Computed values

Compound & Space group & System & Functional & Remark & Result \\
\hline
AlPuB$_4$ & No. 55 & - & r²SCAN & - & V$_{zz}$ at the Al nucleus 1.20 ×10²¹ V/m²; η$_Q$(Al) 0.37; unsigned quadrupole coupling constant (QCC) of Al 4.27 MHz; highest ν$_{NQR}$(Al) 1.25 MHz \\
C$_2$H$_3$F$_2$NO & No. 14 & - & HSE & - & calculated bandgap energy 6.2 eV \\
ZnGa2Se4 & P-42m & Li on Zn's site & r2SCAN with HSE06 band edges & further charges may be stable & (−/0) acceptor level above the valence band 0.61 eV; (−/0) acceptor level below the conduction band 1.56 eV \\
V3GaSi5 & P3121 & - & r²SCAN & - & net magnetic moment μ 0.0 μB/atom \\
CuIrHf & No. 63 & +1.6% biaxial strain in (010), no Poisson relaxation & GGA-PBEsol & - & lowest Γ-point phonon frequency excluding acoustic modes (imaginary reported as negative) 83.21 cm⁻¹ \\
FeB-type HfSi & - & - & r²SCAN & - & temperature derivative of thermal pressure in the a direction at 300 K 3.5 MPa/K; thermal pressure slope ∂P$_{th}$/∂T along b at 300 K 3.5 MPa/K; thermal pressure slope ∂P$_{th}$/∂T along c at 300 K 3.4 MPa/K \\
Mg4Ag & I4/mmm & - & r²SCAN & - & occupation n_4d per Ag atom 9.9; Ag 4d-band center vs. E$_F$ (occupied states) -5.54 eV \\
In$_2$SeS$_2$ & No. 109 & - & r2SCAN+rVV10 shifted to the HSE06 gap & - & long-wavelength index of refraction 2.25; electronic dielectric constant 5.08; 589 nm refractive index 2.39; optical birefringence (λ → ∞) 0.048; double refraction for 589 nm light 0.039; direct-transition absorption onset at α = 1 × 10⁴ cm⁻¹ 2.73 eV \\
UCdPbO$_6$ & No. 65 & - & r²SCAN & - & crystallographic density D$_x$ 8.41 g/cm^3; decomposition energy (negative if stable) 34 meV atom⁻¹; cohesive energy of the solid 4.99 eV/atom \\
TiNi12Sn3 & P4/mmm & - & r²SCAN & - & occupation n_3d per Ti atom 2.9; Ti 3d-band center vs. E$_F$ (occupied states) -2.63 eV; occupation n_3d per Ni atom 8.9; Ni 3d-band center vs. E$_F$ (occupied states) -1.83 eV; occupation n_5s per Sn atom 1.5; Sn 5s-band center vs. E$_F$ (occupied states) -8.57 eV \\
Cu$_2$Pt$_2$Co & No. 164 & uniaxially strained by -2.4% along [0001] & GGA-PBEsol & doubtful & magnetocrystalline anisotropy K per atom (K > 0 for an easy axis) 0.058 meV atom⁻¹; MAE density (easy axis if positive) 0.729 MJ/m³ \\
Ga$_2$Ru$_2$LuB & No. 123 & - & HSE & - & DOS within ~0.2 eV of E$_F$ 0.214 states/eV per atom \\